Simulation summary

According to r²SCAN+rVV10, Ba1 Br4 Pu1 in C2/c, No. 15 has a net magnetization of 0.36 T.